When Tl2PuBr6 (P-31m) is calculated with r2SCAN+rVV10, the unit cell volume is 344.7 Å³ and the number of atoms in the cell is 9.
When TiSiC₂ (P6₃mc) is calculated with MACE-MPA-0+D3(BJ) (machine-learned potential), the unit cell volume is 92.36 Å³ and the number of atoms in the cell is 8.
When Tm2Ni2Al (Immm) is calculated with DFT (PBEsol), the unit cell volume is 178.0 Å³ and the number of formula units Z is 2.
When Bi6O8Se (R-3) is calculated with DFT (r2SCAN), the unit cell volume (hexagonal axes) is 874.7 Å³, the number of atoms in the cell is 45 and the volume per atom is 19.44 Å³.
When Ba2RuTaO6 (P4/mmm) is calculated with SevenNet-0 (machine-learned potential), the unit-cell volume is 138.9 Å³, the number of formula units Z is 1 and the volume per atom is 13.89 Å³.
We ran hybrid DFT (HSE06) on Ga₄SbAs₃ (Cm) and found that its cell volume is 390.3 Å³, its number of formula units Z is 2 and its volume per atom is 24.39 Å³.
When Sr₂Co₂CP₂ (C2/m) is calculated with DFT (PBEsol), the unit cell volume (14 atoms) is 236.4 Å³.
When Ir₂PtPdSi₄ (Pm) is calculated with SevenNet-l3i5 (machine-learned potential), the unit cell volume (Z = 1) is 119.7 Å³ and the volume per atom is 14.96 Å³.
When Hf₃ZrN₄ (P6₃/mmc) is calculated with DFT (r2SCAN), the conventional cell volume (16 atoms) is 187.7 Å³.
We ran r2SCAN+rVV10 on Na7InS3 (P4/nmm) and found that its conventional cell volume (Z = 4) is 1026 Å³ and its volume per atom is 23.31 Å³.
When ZrSi2 (P6422) is calculated with MACE-MPA-0 (machine-learned potential), the volume of the conventional unit cell (Z = 3) is 145.7 Å³.
We ran PET-OMAD-S (machine-learned potential) on Cs₂PdH₆ (Fm3̄m) and found that its volume of the unit cell (36 atoms) is 695.0 Å³ and its volume per atom is 19.31 Å³.